r²SCAN gives Mg2Hg2SF6 in Fd-3m, cubic a field gradient's asymmetry (F) of 0.18.
r2SCAN+U gives SrCu3Pd4O12 in Im-3 a field gradient's asymmetry (O) of 0.69, a quadrupole coupling size (O) of 9.95 MHz and a highest NQR line (O) of 2.77 MHz.
r²SCAN gives Hf2Pd9Pt in P4/mmm, tetragonal a field gradient's asymmetry (Hf) of 0.00.
r²SCAN gives Ti2MnNiPt2Al2 in P-4m2, tetragonal a field gradient's asymmetry (Ni) of 0.00, a quadrupole coupling size (Ni) of 0.284 MHz, a highest NQR line (Ni) of 0.142 MHz, a field gradient Vzz (Al) of -0.41 ×10²¹ V/m², a field gradient's asymmetry (Al) of 0.86 and a quadrupole coupling size (Al) of 1.45 MHz.
r²SCAN predicts that Ba4SrSb3O12 in Im-3m, cubic has a field gradient's asymmetry (Sb) of 0.00, a quadrupole coupling size (Sb) of 373 MHz and a highest NQR line (Sb) of 112 MHz.
r²SCAN predicts that Ti2CoNiIr2Al2 in P-4m2, tetragonal has a field gradient's asymmetry (Al) of 0.67, a quadrupole coupling size (Al) of 0.360 MHz and a highest NQR line (Al) of 0.101 MHz.
r²SCAN gives LiSr2(CN2)I3 in Fd-3m, cubic a field gradient's asymmetry (C) of 0.00, a field gradient Vzz (N) of 1.50 ×10²¹ V/m², a field gradient's asymmetry (N) of 0.00, a quadrupole coupling size (N) of 0.741 MHz, a highest NQR line (N) of 0.556 MHz and a field gradient Vzz (I) of 3.55 ×10²¹ V/m².
r²SCAN gives MnPd4Au in Cmmm, orthorhombic a field gradient's asymmetry (Mn) of 1, a quadrupole coupling size (Mn) of 3.34 MHz and a highest NQR line (Mn) of 0.885 MHz.
r²SCAN predicts that ZrPtGa in P-62c has a field gradient's asymmetry (Zr) of 1, a quadrupole coupling size (Zr) of 21.7 MHz, a highest NQR line (Zr) of 5.73 MHz, a field gradient Vzz (Ga) of 3.17 ×10²¹ V/m² and a field gradient's asymmetry (Ga) of 0.90.
r²SCAN predicts that Mg3NF3 in Pm-3m, cubic has a field gradient's asymmetry (F) of 0.00.
r²SCAN gives WNi8Ir2 in P-1, triclinic a field gradient's asymmetry (W) of 0.93.
r2SCAN+U+rVV10 gives CsLi2Cu2Br6 in C2/m a field gradient's asymmetry (Cu) of 0.88, a quadrupole coupling size (Cu) of 46.5 MHz and a highest NQR line (Cu) of 26.1 MHz.
r²SCAN gives Nb2RhAu in P4/mmm, tetragonal a field gradient's asymmetry (Nb) of 0.00, a field gradient Vzz (Rh) of 1.80 ×10²¹ V/m² and a field gradient's asymmetry (Rh) of 0.00.
r²SCAN predicts that HfPt3Al in C2/m, monoclinic has a field gradient's asymmetry (Hf) of 0.90, a highest NQR line (Hf) of 91.9 MHz, a field gradient Vzz (Al) of 0.75 ×10²¹ V/m² and a field gradient's asymmetry (Al) of 0.49.
r²SCAN gives TaNbRhIr in I-4m2, tetragonal a field gradient's asymmetry (Ta) of 0.00 and a field gradient's asymmetry (Nb) of 0.00.
r²SCAN predicts that LaIrSi in P2_13, cubic has a field gradient's asymmetry (La) of 0.00, a field gradient Vzz (Si) of 4.68 ×10²¹ V/m² and a field gradient's asymmetry (Si) of 0.00.
r²SCAN gives TaRuPt2 in P4/mmm, tetragonal a field gradient's asymmetry (Ta) of 0.00, a field gradient Vzz (Ru) of -3.18 ×10²¹ V/m² and a field gradient's asymmetry (Ru) of 0.00.
r²SCAN gives PrRu4Sb12 in Im-3 a field gradient's asymmetry (Sb) of 0.42, a quadrupole coupling size (Sb) of 250 MHz and a highest NQR line (Sb) of 72.6 MHz.
r²SCAN predicts that Y2CoPt in Amm2, orthorhombic has a field gradient's asymmetry (Co) of 0.46.
r2SCAN+rVV10 gives CdSc2Se4 in Fd-3m, cubic a field gradient's asymmetry (Se) of 0.00.
r²SCAN gives HfCoPt2 in I4/mmm a field gradient's asymmetry (Hf) of 0.00, a field gradient Vzz (Co) of -3.76 ×10²¹ V/m² and a field gradient's asymmetry (Co) of 0.00.
r2SCAN+U predicts that Ba2ZnNpO6 in Fm-3m, cubic has a field gradient's asymmetry (O) of 0.00, a quadrupole coupling size (O) of 2.40 MHz and a highest NQR line (O) of 0.721 MHz.
r²SCAN gives BaPt6Ga12 in R-3m a field gradient's asymmetry (Ba) of 0.00.
r²SCAN gives LaAu2Sn in P6_3/mmc, hexagonal a field gradient's asymmetry (La) of 0.00, a highest NQR line (La) of 0.613 MHz, a field gradient Vzz (Sn) of -9.42 ×10²¹ V/m² and a field gradient's asymmetry (Sn) of 0.00.